First-principles data

crystal  symmetry  system  functional  result
CeMnH5  Cmcm  -  r²SCAN  calculated energy gap 0.00 eV
Pb2MgPuO6  #14  -  r²SCAN+U  zz component of the Pb electric-field-gradient tensor in its principal axis system -13.5 ×10²¹ V/m²; EFG asymmetry parameter η at the Pb site 0.79; zz component of the Mg electric-field-gradient tensor in its principal axis system 1.13 ×10²¹ V/m²; EFG asymmetry parameter η at the Mg site 0.55; absolute value of the nuclear quadrupole coupling constant of magnesium 5.42 MHz; highest-frequency Mg NQR line 1.54 MHz
Rb2Li14Pb3O14  #71  temperature: 300 K  r²SCAN  lattice contribution to the thermal conductivity 2.3 W m-1 K-1; κ_lat without phonon-isotope scattering 2.3 W m-1 K-1; lattice thermal conductivity of a polycrystal with 100 nm grains 1.7 W m-1 K-1; phonon thermal diffusivity Dph 0.83 mm²/s; volumetric heat capacity at constant volume 2.81 MJ/(m³ K); anharmonic phonon line width in % of frequency (heat-capacity-weighted average) 4.3
PtTeS/SnS2 vdW heterojunction  -  -  r²SCAN+rVV10  adhesion energy 13.61 meV/Å²; interlayer separation 3.289 Å; interface dipole (ID) 0.132 eV